First-principles data

According to PBEsol+DMFT, Al3CoRu2 (space group P-3m1, trigonal) has an electronic specific-heat coefficient γ of 12.642 mJ/(mol K²).

According to DFT-r2SCAN, Nd2Fe12P7 (space group P-6) has an energy above the convex hull of 69 meV atom⁻¹, an electronic DOS g(E_F) of 0.51 per eV per atom, a γ_band of 25.0 mJ/(mol K²), a ρ of 7.05 g/cc and a net magnetisation without the 4f contribution of 0.00 μB per formula unit.

At the a learned potential, harmonic, on a structure that the potential relaxed and DFT didn't level, GdLiO6Ti2 (space group Cmc2_1, orthorhombic) shows an upper-to-lower edge frequency ratio of the lowest phonon band gap (machine-learning potential, 1 if no gap) of 1, an E_ZP (ML potential) of 68.4 meV atom⁻¹ and a vibrational entropy at 298 K from a machine-learning potential of 184 J/(mol K).

At the PBEsol+DMFT level, a (001)-oriented surface of Ni4P2Zr (space group P4_2/mnm, tetragonal) (3.5 Å film) shows an electronic specific-heat coefficient γ of 20.685 mJ/(mol K²).